First-principles data

Kr (space group P63/mmc)
functional: r²SCAN+D3(BJ)
harmonic average of the effective mass of holes over crystal directions: 2.257 m_0

monoclinic Ag2CuRhO4 (space group No. 10)
functional: DFT (r2SCAN)
Weiss constant θ: 188 K

monoclinic Pm5SmN6 (space group No. 12)
functional: DFT (r2SCAN)
DOS effective mass m_d* of the conduction band: 0.40 m_0
electron effective density of states (Nc) at 300 K: 6.5e+18 per cm³
E_CB2 − E_CB1: 1.33 eV
effective mass of a hole (m*_h): 0.47 m_0
valence-band density-of-states effective mass: 1.2 m_0
effective density of states in the valence band at 300 K: 3.3e+19 per cm³

monoclinic Hg2P3Cl (space group No. 15), n-type carriers
functional: HSE06+SOC
Seebeck coefficient at 900 K and a carrier concentration of 1e+18 cm⁻³: -574 uV/K
Seebeck coefficient at 900 K and a carrier concentration of 1e+19 cm⁻³: -378 uV/K
Seebeck coefficient at 900 K and a carrier concentration of 1e+20 cm⁻³: -196 uV/K
Seebeck coefficient at 900 K and a carrier concentration of 1e+21 cm⁻³: -90 uV/K

YFePoO6 (space group P-31c)
functional: r²SCAN+U
DOS effective mass m_d* of the conduction band: 1.0 m_0
electron effective density of states (Nc) at 300 K: 2.6e+19 per cm³
separation between the lowest conduction band and the next one of the same spin: 0.03 eV
effective mass of a hole (m*_h): 8.5 m_0
valence-band density-of-states effective mass: 10 m_0
effective density of states in the valence band at 300 K: 7.9e+20 per cm³

largely disordered LuTc on amorphous HfO2, with 2 O/nm² at the interface
functional: r²SCAN with HSE06 band edges
remark: a learned potential made the glass; doubtful
p-type Schottky barrier height: 4.579 eV

film of cubic VN (100) on cubic Rh2P (100)
functional: r²SCAN+rVV10
work of interfacial separation: 2.94 J m-2
minimum distance across the interface d_min: 2.09 Å
contact potential: -0.86 eV

CrGaAl2 (space group I4/mmm), W substituting for Cr, 1 in 8
functional: DFT-PBEsol
energy of substitution: 0.19 eV

tetragonal LaSmCr2O8 (space group No. 119)
functional: hybrid DFT (HSE06)
remark: 4f moments left out
size of the largest magnetic moment inside any chromium atomic sphere: 0.77 μ_B

tetragonal Ga4SnSb2Se (space group No. 121), Si_Ga defect
functional: r²SCAN+rVV10 with HSE06 band edges
remark: further charges may be stable
donor level (+/0) above E_v: 0.67 eV
donor level (+/0) below E_c: 0.00 eV

L12 ScRh3
functional: MS2
length of lattice vector a: 3.885 Å
experiment: a = 3.898 Å (ordered Cu3Au type)

Sc4Ni2In5 (space group P2/m)
functional: DFT (r2SCAN)
C11: 137 GPa
C12: 50.5 GPa
C13: 52.7 GPa
C22: 119 GPa
C23: 50.0 GPa
C33: 151 GPa

C12H9F3N2Si (space group P-1)
functional: r²SCAN+rVV10
E_form: -0.41 eV per atom

cubic Fr2PtF6 (space group No. 225)
functional: hybrid DFT (HSE06)
E_onset (α = 10 μm⁻¹): 7.270 eV
reflectivity R(λ = 589 nm): 4.422 %
real refractive index (589 nm): 1.532
Im(ñ) at 589 nm: 0.000
real refractive index (193 nm): 1.774
Im(ñ) at 193 nm: 0.000

tetragonal ordered MgSn0.5Si0.5N2 (space group No. 121), -0.5% [001] uniaxial strain
functional: DFT-PBEsol
median photon energy of the optical transitions: 6.774 eV
energy difference ΔE with respect to the unstrained lattice: 0.160 meV per atom
σ_uniaxial (tensile > 0): -0.785 GPa

monoclinic Pd6Pt3Cu (space group No. 11)
functional: DFT (r2SCAN)
shortest Pd–Cu bond length: 2.63 Å
Pd–Pd nearest-neighbor distance: 2.69 Å
shortest Pd–Pt bond length: 2.74 Å

orthorhombic Sc2Rh3Ir3 (space group No. 47)
functional: DFT (r2SCAN)
real part ε_1 of the complex permittivity for 633 nm light: -22
imaginary part of the dielectric constant at a wavelength of 633 nm: 28

rhombohedral SrMg2In4Al (space group No. 166)
functional: DFT (r2SCAN)
E_form: -0.18 eV per atom

tetragonal SrPtSn2Ge (space group No. 107)
functional: revTPSS
remark: doubtful: it includes the strain energy of another functional's geometry
E_form: -0.69 eV per atom

Rb2CaMgSb2 (space group P-4m2)
functional: vdW-DF3-opt2
computed VBM–CBM gap: 1.07 eV

HfCrSb4 (space group Cm)
functional: DFT (r2SCAN)
per-atom electron population of the occupied Sb(5p) states: 3.4
occupied Sb 5p band center relative to the Fermi level: -3.04 eV

C2H7NaO4S2 (space group Pna21)
functional: r²SCAN+rVV10
hole mass parallel to the c-axis: 3.5 m_0
b-axis hole effective mass: 4.1 m_0

monoclinic Pd3Co4Ni (space group No. 6)
functional: PBEsol+DMFT
maximum long-time d-shell magnetic moment in the paramagnetic phase: 1.695 μ_B
largest instantaneous d-shell moment m_inst: 1.910 μ_B

orthorhombic ordered In0.75Al0.25Sn (space group No. 65)
functional: DFT-PBEsol
average volume per atom: 25.1 A^3/atom